Formula, Symmetry, System, expt., Functional, Remark, Result
Hf2Al4C5, R-3m, -, -, r2SCAN, -, unscreened Drude ħω_p 2.35 eV; minimum Drude plasma frequency over polarization directions 1.08 eV; lowest volume plasmon energy Ep 20.31 eV; opaque-surface solar absorptance α_sol 65 %; luminous transmittance of a 10 nm thick film 38 %; hyperbolic bandwidth 0.01 eV
HoCoFeCl7, P-1, -, -, r2SCAN+U+rVV10, 4f moments left out; the magnetic order is undecided, magnetization 0.37 T; energy gain of the FM state over the most stable alternative spin configuration -1 meV per magnetic atom
HgBr2, Cmc21, at 1.5 GPa, HgBr2 (Cmc21) at ambient pressure: band gap 3.6 eV, HSE06@PBE, -, calculated E_gap 2.9 eV
Sr2Ru3O10(100) on top of Cu3Sn(001), -, -, -, r2SCAN+rVV10, -, work of separation 1.33 J/m^2; shortest interatomic distance across the interface 1.97 Å; work function difference (film minus the substrate) -0.569 eV
SrO3, Aea2, As on O's site, -, "r2SCAN, against HSE06's band edges", -, EA − EV 1.14 eV; depth of the defect's deepest level from the nearer band edge 1.14 eV
"SiO2-K2O-B2O3 glass (20 mol% K2O and 13.3 mol% B2O3, balance SiO2)", -, -, -, r2SCAN+rVV10, a learned potential made the glass; the cells have voids, longitudinal wave velocity 4.09 km/s; transverse sound speed cT 2.31 km/s
Cu12In3Sn, P4/mmm, -, -, PBEsol, -, calculated E_gap 0.0 eV
Bi2(SO4)3, R-3, -, -, r2SCAN, -, energy offset between the first and second valence bands 0.00 eV
K3Tl3CoO8, R-3m, -, -, r2SCAN, -, net magnetic moment μ 0.1 μ_B/atom
Bi2OS2, Cmc21, temperature: 300 K, -, r2SCAN, -, lattice thermal conductivity κL 1.3 W/(m·K); phonon thermal conductivity of the isotopically pure crystal 1.3 W/(m·K); lattice thermal conductivity at a grain size of 100 nm 1.1 W/(m·K); thermal diffusivity due to phonons 0.76 mm²/s; constant-volume heat capacity 1.68 MJ/(m³ K); anharmonic phonon line width in % of frequency (heat-capacity-weighted average) 6.2
Ca3Mg2Ni13, R-3m, -, -, r2SCAN, -, shortest Ni–Ni bond length 2.39 Å; Mg–Ni nearest-neighbor distance 2.79 Å; Ca–Ni nearest-neighbor distance 2.83 Å
Cr5Se6S2, P-3m1, -, -, r2SCAN, -, Cr 3d orbital occupancy per atom 4.8; mean energy of the filled chromium 3d states measured from the Fermi level -2.19 eV; Se 4p orbital occupancy per atom 4.5; mean energy of the filled selenium 4p states measured from the Fermi level -2.95 eV; S 3p orbital occupancy per atom 4.6; mean energy of the filled sulfur 3p states measured from the Fermi level -2.55 eV
amorphous Ta90Ti10 oxide, -, -, -, r2SCAN+rVV10, a learned potential made the glass, isochoric specific heat capacity from harmonic phonons at 100 K 0.133 J g⁻¹ K⁻¹; isochoric specific heat capacity from harmonic phonons at 150 K 0.195 J g⁻¹ K⁻¹; isochoric specific heat capacity from harmonic phonons at 200 K 0.243 J g⁻¹ K⁻¹; isochoric specific heat capacity from harmonic phonons at 250 K 0.279 J g⁻¹ K⁻¹; isochoric specific heat capacity from harmonic phonons at 300 K 0.307 J g⁻¹ K⁻¹; isochoric specific heat capacity from harmonic phonons at 400 K 0.344 J g⁻¹ K⁻¹
stannite Cu2CdSnS4, -, -, -, HSE06 + SOC, -, 600 K thermoelectric power (TEP) without doping -577 μV K⁻¹; 900 K thermoelectric power (TEP) without doping -361 μV K⁻¹
NaPuW2O8, I-4, -, -, r2SCAN, -, bulk modulus 76 GPa
RbTlGeOSeS, C2/m, -, -, r2SCAN+rVV10, -, conduction-band effective mass 0.89 m_e